Q: What does r²SCAN give for ScAlCr2S6 [R3]?
A: The magnetic moment is 0.60 μB per atom.

Q: What does r²SCAN give for NiRhCu6 [#38]?
A: The N_3d(E_F) of Ni in states/(eV·Ni atom) is 0.89, the N_4d(E_F) of Rh in states/(eV·Rh atom) is 1.15 and the N_3d(E_F) of Cu in states/(eV·Cu atom) is 0.14.